{"formula": "Nb5Ta", "sg": "C2/m", "xc": "PBEsol+DMFT", "Sommerfeld coefficient [mJ/(mol K²)]": 21.918}
{"formula": "YFeSi (yttrium iron silicide)", "sg": "No. 129", "xc": "PBEsol+DMFT", "Sommerfeld coefficient [mJ/(mol K²)]": 7.095}
{"formula": "intermetallic NbW5", "sg": "No. 12", "xc": "PBEsol+DMFT", "Sommerfeld coefficient [mJ/(mol K²)]": 5.970}
{"formula": "intermetallic Pt3Pd2In", "sg": "No. 70", "case": "under 5 GPa", "xc": "PBEsol+DMFT", "Sommerfeld coefficient [mJ/(mol K²)]": 8.472}
{"formula": "intermetallic Ti2Co4GaAl", "sg": "No. 123", "case": "P4/mmm configuration, 33% heteroatomic pairs", "xc": "PBEsol+DMFT", "Sommerfeld coefficient [mJ/(mol K²)]": 19.216}
{"formula": "intermetallic Co3Pt4Cu", "sg": "No. 123", "xc": "PBEsol+DMFT", "Sommerfeld coefficient [mJ/(mol K²)]": 151.68}
{"formula": "Ti4C3O (11-20) surface", "sg": "No. 166", "case": "d_slab = 4.6 Å", "xc": "PBEsol+DMFT", "Sommerfeld coefficient [mJ/(mol K²)]": 6.656}
{"formula": "Pt2NiAgCo8", "sg": "P2/m", "case": "-1% uniaxial strain along [010]", "xc": "PBEsol+DMFT", "Sommerfeld coefficient [mJ/(mol K²)]": 256.0}